Simulation summary

Crystal	Space group	Method	Result
Ag₃Gd₂RbTe₅	No. 63	PBE+U	cell volume V 1396 Å³; number of formula units Z 4
Cu3SnTe4	I-42m	r²SCAN	unit cell volume 441.5 Å³; number of formula units Z 2
AlCo₂Mn	No. 225	r²SCAN	volume of the conventional unit cell (Z = 4) 181.4 Å³
C₂LiN₃	No. 63	rVV10	unit cell volume 268.7 Å³; number of atoms in the cell 24
BiCuLi₂	No. 216	r2SCAN+D4	cell volume (Z = 4) 267.9 Å³
dimagnesium plumbide	No. 164	LAK	unit-cell volume 79.46 Å³; number of atoms in the cell 3
Si₂Ta₂TiZr	No. 107	HSE	conventional cell volume (12 atoms) 207.5 Å³
AgCs₂P	No. 63	r2SCAN+rVV10	volume of the conventional unit cell 540.5 Å³; number of atoms in the cell 16